First-principles data

## orthorhombic Ba3Er2P4S16 (Pbcn, No. 60)
AM05 results
unit cell volume (100 atoms): 2469 Å³
volume per atom: 24.69 Å³

## monoclinic C3Hf2NTi4 (C2, No. 5)
PET-OMat-S (machine-learned potential) results
unit cell volume (Z = 2): 262.0 Å³